With HSE06 with spin-orbit coupling, we obtain for orthorhombic RbCu5Se3 (space group Pmma) an n-side electron DOS mass of 0.46 mₑ and a calculated difference between the lowest direct and fundamental band gaps (E_dir − Eg) of 0.07 eV.